Task: estimate the r2SCAN meta-GGA result for rubidium rhodium fluoride (Rb2RhF5) (space group P4/mmm).
Answer: r2SCAN band gap before spin-orbit correction 0.83 eV

Q: What does r2SCAN meta-GGA give for intermetallic RuRh4Al5 (001) (space group P4/mmm) (Al termination above Ru)?
A: The WF is 2.9 eV.

Q: What does r2SCAN+rVV10 shifted to the HSE06 gap give for NiC8H12S4 (space group P-1)?
A: The n at 589 nm along the indicatrix axis 32° from the crystallographic c axis is 0.28, the n (λ = 589 nm, E at 60° to b) is 1.62 and the index of refraction at 589 nm along a principal axis tilted 17° from a is 2.51.

Q: What does r2SCAN+U give for magnesium nickel cobalt oxide (MgNi4CoO8) (space group P-1)?
A: The G is 88.5 GPa, the elastic modulus is 223 GPa, the lateral contraction ratio ν is 0.26, the ρ_calc is 5.31 g/cm³, the bulk modulus is 154 GPa and the universal elastic anisotropy (AU) is 0.20.

Task: estimate the r2SCAN meta-GGA result for La2TiPt3Ga4 (space group P-4m2).
Answer: absorption cross section per unit volume of a small sphere in water from 400 to 700 nm 20 μm²/μm³ and absorption cross section per unit volume of a small sphere in water from 700 to 1350 nm 5.0 μm²/μm³

Q: What does r2SCAN meta-GGA give for lanthanum copper scandium sulfide (La2CuScS5) (space group Pnma)?
A: The single-crystal elastic constant C11 is 132 GPa, the single-crystal elastic constant C12 is 53.1 GPa, the single-crystal elastic constant C13 is 53.9 GPa, the single-crystal elastic constant C22 is 168 GPa, the single-crystal elastic constant C23 is 58.2 GPa and the single-crystal elastic constant C33 is 123 GPa.

Q: What does r2SCAN meta-GGA give for the (331) surface of Gd2V2O7 (space group Fd-3m) (ending in GdVO4 (out of Gd3VO4) over 2 O)?
A: The WF is 3.4 eV.

Task: estimate the r2SCAN meta-GGA result for cubic double perovskite Sr2MnTeO6 (remark: not the ground state).
Answer: largest local spin magnetic moment μ_spin 4.277 Bohr magnetons

Task: estimate the r2SCAN meta-GGA result for intermetallic NiPdAl2 (space group P4/mmm).
Answer: V/N 13 Å3/atom

Task: estimate the r2SCAN+rVV10 shifted to the HSE06 gap result for Ba2UAs3 (space group C2/m).
Answer: refractive index in the long-wavelength limit 3.50, electronic contribution to the dielectric constant 12.2, refractive index at a wavelength of 589 nm 3.25, birefringence in the long-wavelength limit 0.228, optical birefringence at 589 nm 0.138 and direct absorption onset at α = 1 μm⁻¹ 1.07 eV

Task: estimate the r2SCAN+U result for zinc molybdenum oxide (Zn3MoO6) (space group R3).
Answer: calculated direct band gap 2.16 eV

Q: What does r2SCAN meta-GGA give for PtIrO4 (space group I41md)?
A: The magnetization M is 0.0 μB/atom.

Q: What does HSE06 + SOC give for yttrium tin selenide (Y2SnSe4) (space group C2/m)?
A: The undoped electrical conductivity over relaxation time along the best-conducting direction at 600 K is 8.4e-05 ×10¹⁸ per Ω m s, the undoped electrical conductivity over relaxation time along the best-conducting direction at 900 K is 0.0072 ×10¹⁸ per Ω m s, the second-highest principal conductivity over scattering time at 600 K without doping is 5.7e-05 ×10¹⁸ per Ω m s, the second-highest principal conductivity over scattering time at 900 K without doping is 0.0052 ×10¹⁸ per Ω m s, the σ3/τ (undoped, 600 K) is 4.4e-05 ×10¹⁸ per Ω m s and the σ3/τ (undoped, 900 K) is 0.0037 ×10¹⁸ per Ω m s.

Task: estimate the WC result for intermetallic AgPtCuAl5 (space group P4mm) (+1.5% [001] uniaxial strain).
Answer: density of states within about 0.2 eV of the Fermi energy 0.294 states/eV per atom

Q: What does r2SCAN + SOC give for francium manganese telluride (Fr2MnTe2) (space group Ibam)?
A: The anisotropy constant K is 0.028 MJ/m³ and the magneto-crystalline anisotropy energy E_MCA is 0.038 meV per magnetic atom.

Q: What does HSE06 hybrid DFT give for B1 MgTe?
A: The calculated band gap Eg is 1.1 eV.
Measurements on MgTe (phase not stated) find a band gap of 3.49 eV.

Task: estimate the GGA-PBEsol result for CuGaSnTe4 (space group I-4).
Answer: lowest Γ-point phonon frequency excluding acoustic modes (imaginary reported as negative) 50.48 1/cm

Task: estimate the r2SCAN meta-GGA result for intermetallic Fe2TaGa (space group Fm-3m).
Answer: ΔEf -0.2 eV per atom

Task: estimate the r2SCAN meta-GGA result for intermetallic Tb6Mg22Zr (space group R3m).
Answer: V/N 25 Å3/atom

Task: estimate the r2SCAN meta-GGA result for Ga2Al2PAs3 (space group Fmm2).
Answer: longest P bond length in the first coordination shell 2.383 angstrom

Task: estimate the r2SCAN meta-GGA result for intermetallic Sc4Ru2PdGa (space group R-3m).
Answer: V/N 17 Å3/atom

Q: What does r2SCAN meta-GGA give for iron zirconium germanide (Fe6ZrGe4) (space group R-3m) (remark: not the ground state)?
A: The magnetization M is 1.5 μB/atom.

Q: What does r2SCAN meta-GGA give for Cs2TeO4 (001) (space group Pnma) (Cs termination above 2 O, from the bulk band edges)?
A: The valence band maximum below the vacuum level is 5.8 eV.

Task: estimate the r2SCAN + SOC result for electrons in FeAsS (space group P21/c) (remark: The undoped crystal's own electrons and holes change the coefficient by 10 μV/K or more up to 10¹⁸ per cm³ at 600 K and up to 10¹⁹ at 900 K, and the second set's often at heavier doping and lower temperature too. Those values hang on the gap, and on giving electrons and holes the same relaxation time. r2SCAN usually makes a gap too narrow).
Answer: thermopower S with 1e+18 carriers/cm³ at 600 K -621 μV K⁻¹, thermopower S with 1e+19 carriers/cm³ at 600 K -555 μV K⁻¹, thermopower S with 1e+20 carriers/cm³ at 600 K -361 μV K⁻¹ and thermopower S with 1e+21 carriers/cm³ at 600 K -189 μV K⁻¹

Task: estimate the r2SCAN+U result for manganese iron fluoride (MnFe2F6) (space group P42/mnm) (calculated at 300 K).
Answer: heat-carrier mean free path (median) 16 nm, median speed of heat-carrying phonons 2.7 km s⁻¹ and median lifetime of the phonons responsible for heat conduction 5.1 ps

Q: What does r2SCAN meta-GGA give for strontium tantalum oxide (Sr3Ta2O8) (space group R-3m) (remark: elastically unstable)?
A: The ρ_calc is 6.11 g/cm³.

Task: estimate the r2SCAN meta-GGA result for strontium palladium bismuth antimonide (Sr4Pd8Bi3Sb) (space group Fmm2) (+1.5% biaxial strain parallel to (010)).
Answer: a 9.668 angstrom, unit cell dimension b 14.13 angstrom, unit cell dimension c 11.59 angstrom, ρ_calc 8.180 g/cm³, average nearest-neighbor distance ⟨dNN⟩ 2.822 angstrom and shortest Sb–neighbor distance in the first coordination shell 2.684 angstrom

Q: What does HISS give for intermetallic V5Ni (space group Cmmm) (at 6 GPa)?
A: The density of states within about 0.2 eV of the Fermi energy is 0.737 states/eV per atom.

Q: What does r2SCAN meta-GGA give for Co2Zn2Ga (space group P4/mbm)?
A: The lowest Γ-point phonon frequency excluding acoustic modes (imaginary reported as negative) is 89.66 1/cm.

Task: estimate the r2SCAN meta-GGA result for intermetallic Mg8Rh2Cu (space group C2/m).
Answer: bulk modulus B0 62 GPa

Q: What does r2SCAN+U give for Ni2ScGeO6 (space group P1)?
A: The largest spin magnetic moment in an atom-centered sphere is 1.63 Bohr magnetons.

Task: estimate the r2SCAN meta-GGA result for Li2AuPS4 (space group I-4).
Answer: convex hull distance ΔE_hull 85 meV atom⁻¹, cohesive energy (E_coh) 3.44 eV per atom, ρ_calc 3.83 g/cm³ and formation energy per atom including spin-orbit coupling -0.713 eV per atom